Computed values

PdMg$_{2}$La (#63) by DFT (r2SCAN) -> λ$_{ep}$ 0.40, relative contribution of the three lowest phonon branches to λ 29 %, SC transition temperature (Tc) 0.19 K, anisotropic T$_{c}$ 0.24 K, McMillan T$_{c}$ 0.22 K, superconducting transition temperature from the Allen–Dynes formula 0.23 K